First-principles data

crystal, space group, functional, formation energy [eV per atom]
CaCu2O2, P41212, r2SCAN meta-GGA, -1.5